Simulation summary

rhombohedral DyOF by HSE06 → calculated band gap 0.0 eV
Ca2HfWO6 [P21/c] by HSE06 → calculated band gap 1.5 eV
RbAuTe [Pmma], at 300 K by r²SCAN+rVV10 → frequency below which phonons contribute 50% of κL in 100 nm grains 31 cm⁻¹, frequency below which phonons contribute 90% of κL in 100 nm grains 152 cm⁻¹
amorphous Al2O3–HfO2–TiO2 (26.6 mol% Al2O3, 53.2 mol% HfO2, 20.3 mol% TiO2) by r²SCAN with HSE06's shift (remark: a learned potential made the glass) → calculated Eg (Tauc) 4.47 eV, refractive index at 633 nm 1.984
CaNb2O3(PO4)2 [C2/c] by r2SCAN → electric field gradient Vzz at Ca 1.75 ×10²¹ V/m², η of the EFG at Ca 0.32, Ca NQCC (absolute value) 1.72 MHz, highest nuclear quadrupole resonance frequency of calcium 0.365 MHz, electric field gradient Vzz at Nb 4.62 ×10²¹ V/m², η of the EFG at Nb 0.66
CaCu3Ni4O12 [Im-3] by r²SCAN+U → formation energy from the elements -1.1 eV/atom
Ta3In2Te6 [R32] by PET-MAD-S 1.6 (machine-learned potential) → volume per atom 29 A^3/atom
Ta2PdSe7 [C2/m] by r²SCAN+rVV10 → volume per atom 22 A^3/atom
LaZnIn [P63/mmc] by r2SCAN → shear elastic modulus 23.3 GPa, elastic modulus (E) 61.5 GPa, Poisson's coefficient ν 0.32, density ρ 6.99 g/cm³, bulk modulus 57.7 GPa, AU 1.4
Bi2AuF12 [P-1] by r²SCAN+rVV10 → total magnetic moment per atom 0.0 μB per atom
ScRhZn2 [I4/mmm] by PET-OMat-S (machine-learned potential) → volume per atom 16 A^3/atom
MgZnSnAl2 [I4mm] by rMS-RPBEl → density of states within about 0.2 eV of the Fermi energy 0.369 states/eV per atom
KAlW2O8 [P-3m1] by r2SCAN → energy separation between the two highest valence bands 0.03 eV
NbPt3 [Pm-3m] by HSE06 → lowest optical phonon frequency at Γ (imaginary shown as negative) 105.7 cm⁻¹
Cs2NaAlBr3F3 [Fmm2] by r2SCAN → electron effective mass 0.47 m0
La7Ag [Fm-3m] by r2SCAN → formation energy from the elements 0.0 eV/atom